First-principles data

We ran r2SCAN+rVV10 on CuNa2Cs3As2 (space group P63/mmc) and found that its energy above the convex hull is 41 meV/atom, its cohesion energy is 2.30 eV per atom and its crystal density is 4.02 g/cm³. We ran r2SCAN+rVV10 on C24H12I4N2 (space group P-1) and found that its energy above the convex hull is 388 meV/atom, its cohesion energy is 5.23 eV per atom, its crystal density is 2.52 g/cm³ and its formation energy per atom including spin-orbit coupling is 0.214 eV per atom. When MoPbLiF6 (space group P-31c) is calculated with r2SCAN+U, the energy above the convex hull is 1 meV/atom, the crystal density is 5.32 g/cm³ and the formation energy per atom including spin-orbit coupling is -2.762 eV per atom. We ran r2SCAN+rVV10 on PdMgSrBa (space group R3m) and found that its energy above the convex hull is 77 meV/atom, its cohesion energy is 2.92 eV per atom and its crystal density is 3.90 g/cm³. When ZnLiFrPo2 (space group I-4m2) is calculated with r2SCAN+rVV10, the energy above the convex hull is 0.0 meV/atom, the crystal density is 7.03 g/cm³ and the formation energy per atom including spin-orbit coupling is -0.755 eV per atom. We ran r2SCAN+rVV10 on HgNa2Rb2As2 (space group R-3m) and found that its energy above the convex hull is 49 meV/atom, its cohesion energy is 2.01 eV per atom, its crystal density is 3.86 g/cm³ and its formation energy per atom including spin-orbit coupling is -0.477 eV per atom. When UCaRbI6 (space group P-31c) is calculated with r2SCAN+U, the energy above the convex hull is 16 meV/atom and the crystal density is 4.13 g/cm³. When Na3Y2AcTe6 (space group C2/m) is calculated with r2SCAN+rVV10, the energy above the convex hull is 11 meV/atom, the cohesion energy is 4.17 eV per atom, the crystal density is 5.22 g/cm³ and the formation energy per atom including spin-orbit coupling is -1.583 eV per atom. We ran r2SCAN+U+rVV10 on VPbRbCl6 (space group P312) and found that its energy above the convex hull is 66 meV/atom, its crystal density is 3.27 g/cm³ and its formation energy per atom including spin-orbit coupling is -1.563 eV per atom. We ran r²SCAN on Ca4PS2Br (space group P2/m) and found that its energy above the convex hull is 45 meV/atom, its cohesion energy is 4.46 eV per atom and its crystal density is 2.82 g/cm³. We ran r2SCAN+rVV10 on RbAlN4H8 (space group P4/n) and found that its energy above the convex hull is 0.0 meV/atom, its cohesion energy is 3.63 eV per atom and its crystal density is 2.26 g/cm³. When AgHBr3 (space group P-1) is calculated with r2SCAN+rVV10, the energy above the convex hull is 41 meV/atom, the cohesion energy is 2.24 eV per atom and the crystal density is 4.75 g/cm³. We ran r2SCAN+rVV10 on C6H14Ge3N2O6 (space group P21212) and found that its energy above the convex hull is 62 meV/atom, its cohesion energy is 4.47 eV per atom and its crystal density is 2.49 g/cm³. When Rb2CrO3 (space group C2/c) is calculated with r2SCAN+U, the energy above the convex hull is 12 meV/atom and the crystal density is 4.41 g/cm³. When HfPu2Rb2Se6 (space group C2/m) is calculated with r2SCAN+rVV10, the energy above the convex hull is 9 meV/atom, the cohesion energy is 4.64 eV per atom, the crystal density is 6.14 g/cm³ and the formation energy per atom including spin-orbit coupling is -1.721 eV per atom. When NpY3Na4S8 (space group R-3m) is calculated with r²SCAN, the energy above the convex hull is 3 meV/atom, the cohesion energy is 4.88 eV per atom, the crystal density is 3.84 g/cm³ and the formation energy per atom including spin-orbit coupling is -2.058 eV per atom.